crystal; symmetry; case; functional; remark; result
HgCdS2; Pna21; -; r2SCAN+rVV10; -; "minimum Cd–S interatomic distance 2.53 Å; minimum Hg–S interatomic distance 2.55 Å"
GaSiCN; R3m, no. 160; temperature: 300, grain: 20; hybrid DFT (HSE06); -; "lattice thermal conductivity along the most conductive direction at room temperature from the Boltzmann transport equation with HSE06 183.62 W/m-K; average isotopically pure lattice thermal conductivity at room temperature (BTE, HSE06) 185.43 W/m-K; τ_4ph⁻¹/τ_tot⁻¹ for heat-carrying phonons at room temperature (HSE06, Boltzmann equation) 1.8 %; MFP below which phonons contribute 50% of κ_lat at room temperature (HSE06, BTE) 428.5 nm; phonon thermal conductivity along a at room temperature from the BTE with HSE06 force constants 183.62 W/m-K; lattice contribution to the thermal conductivity along b at room temperature (Boltzmann transport, HSE06 hybrid functional) 183.62 W/m-K"
Y₂PdSn₂; C2/m, no. 12; -; DFT (r2SCAN); -; calculated VBM–CBM gap 0.00 eV
InGa₂N₃; Cmc2₁, no. 36; -; DFT (r2SCAN); -; "first moment of the normalized indium partial phonon density of states 164 1/cm; first moment of the normalized gallium partial phonon density of states 238 1/cm; first moment of the normalized nitrogen partial phonon density of states 566 1/cm"
LaRu₂Ga₅; Immm, no. 71; -; DFT (r2SCAN); -; "n(Ga 4s) per atom summed over filled states 1.0; occupied Ga 4s band center relative to the Fermi level -6.59 eV; n(Ga 4p) per atom summed over filled states 1.9; occupied Ga 4p band center relative to the Fermi level -3.43 eV"
Bi₂GeS₄; R3m, no. 160; -; r2SCAN+rVV10; -; total magnetic moment per atom 0.00 Bohr magnetons per atom
LiRh₂Bi; Fm3̄m, no. 225; -; G₀W₀@HSE06 with spin-orbit coupling; -; class margin from G₀W₀ quasiparticle energies 1.43 eV
FeIr₆Zn; P4/mmm, no. 123; -; DFT (r2SCAN); -; Fe spin moment magnitude (with SOC) 3.15 μ_B
CaAg₂Ge₂; P4/nmm, no. 129; -; DFT (r2SCAN); -; "real permittivity ε′ at 633 nm -8.3; imaginary relative permittivity (2nk) at 633 nm 6.8"
Pt₃B (010); Imm2, no. 44; top layer a half-occupied layer of PtB, then Pt; DFT (r2SCAN); -; WF 5.46 eV
ScAlN2; R3m; +3% uniaxial strain along [0001]; PET-MAD-S 1.6 (machine-learned potential); -; volume 12.6 Å³ per atom
NaBiF₄; I4₁/amd, no. 141; -; DFT (PBEsol); -; θD^el 282.2 K
ordered Hg₀.₇₅Zn₀.₂₅Te; Amm2, no. 38; -; DFT (r2SCAN); -; lowest optical-branch frequency at the BZ center (negative for an imaginary mode) 13.84 1/cm
CaLa₄Sn₁₅; P4/mmm, no. 123; -; DFT (r2SCAN); -; "σ_abs/V for a small spherical nanoparticle in water at λ = 400–700 nm 13 μm²/μm³; σ_abs/V for a small spherical nanoparticle in water at λ = 700–1350 nm 2.5 μm²/μm³"
Sc₃In₂AlN₆; Pmm2, no. 25; substitutional Ti on the Sc site (site 2 of 3), 1 in 12; hybrid DFT (HSE06); -; calculated E_gap (HOMO-LUMO) 0.000 eV
Na₆MnBr₆Cl₂; Fm3̄m, no. 225; -; r2SCAN+U+rVV10; -; "hull distance 9 meV/atom; density 3.22 g/cc"
La₂PdPtAu₂Al₄; Amm2, no. 38; -; PET-OMat-S (machine-learned potential); -; K0 96 GPa
Na₃SbO₄; P2/c, no. 13; -; Boltzmann equation in r2SCAN+rVV10; -; "off-diagonal share of the lattice thermal conductivity at room temperature from r2SCAN Boltzmann transport 9.36 %; lattice thermal conductivity anisotropy ratio κ_max/κ_min at room temperature (BTE, r2SCAN) 1.56; lowest directional κL at room temperature (r2SCAN, phonon BTE) 3.05 W/m-K; mean relative spectral width of the phonon modes at room temperature from Boltzmann transport theory at the r²SCAN level 2.39 %; direction-averaged lattice thermal conductivity κL at room temperature from dispersion-corrected r2SCAN 3.9 W/m-K"
MnIn₃O₆; R3̄, no. 148; -; r2SCAN+U; -; "main component Vzz of the EFG tensor at In 6.92 ×10²¹ V/m²; asymmetry parameter of the electric field gradient at In 0.86; In quadrupolar coupling constant CQ (absolute value) 129 MHz; position of the highest-frequency peak in the indium NQR spectrum 20.2 MHz"
PdCuGa₂; P4/mmm, no. 123; -; DFT (r2SCAN); -; "R(450 nm) 64 %; R(550 nm) 68 %; R(633 nm) 70 %; R(650 nm) 71 %"
SrMg₅Au₃; Cmcm, no. 63; -; DFT (r2SCAN); -; "R(450 nm) 67 %; R(550 nm) 73 %; R(633 nm) 75 %; R(650 nm) 75 %"
La₆SiP₂Te₃; C2/m, no. 12; -; r2SCAN+rVV10; -; K0 66 GPa
Mg2Hf2Zr; I4/mmm; -; DFT (r2SCAN); -; "DOS at EF with SOC 0.67 per eV per atom; cohesion energy calculated with SO coupling 4.17 eV/atom"
RbK₂CdCl₅; Immm, no. 71; -; r2SCAN+rVV10; -; "minimum Cd–Cl interatomic distance 2.52 Å; minimum K–Cl interatomic distance 3.04 Å; minimum Rb–Cl interatomic distance 3.65 Å"
Fr₂CrAs₂; Ibam, no. 72; -; r2SCAN+rVV10; -; calculated Eg (insulating spin channel) 1.57 eV
La2AgNiSb2; P-6m2; -; DFT (LDA); doubtful: it includes the strain energy of another functional's geometry; formation enthalpy -0.78 eV/atom
LaYSi; P4/nmm, no. 129; -; DFT (r2SCAN); -; "n(Si 3p) per atom summed over filled states 3.1; occupied Si 3p band center relative to the Fermi level -2.02 eV"
Pd₃Cu₃In₂; Pmmm, no. 47; -; DFT (r2SCAN); -; "11 component of the elastic stiffness tensor in Voigt notation 183 GPa; 12 component of the elastic stiffness tensor in Voigt notation 126 GPa; 13 component of the elastic stiffness tensor in Voigt notation 123 GPa; 22 component of the elastic stiffness tensor in Voigt notation 194 GPa; 23 component of the elastic stiffness tensor in Voigt notation 127 GPa; 33 component of the elastic stiffness tensor in Voigt notation 191 GPa"
orthorhombic Cu₂ZnSiS₄; -; -0.75% biaxial strain in the (001) plane; PET-MAD-S 1.6 (machine-learned potential); -; "ΔE vs. the undeformed cell 1.026 meV/atom; mean biaxial stress (tension positive) -1.233 GPa"
4H-ZnS; -; substitutional N on the S site, site 2a at 0 0 0.19, in the growth that favours it most; r2SCAN with HSE06 band edges; further charges may be stable; formation energy at the VBM for charge state -1 3.18 eV
Be₂BPN₄; Pmn2₁, no. 31; -; hybrid DFT (HSE06); -; formation enthalpy -1.10 eV/atom
Ba6SbP3; P21/m; at 300 K; r2SCAN+rVV10; -; "50% thermal conductivity accumulation frequency 28 1/cm; 90% thermal conductivity accumulation frequency 76 1/cm"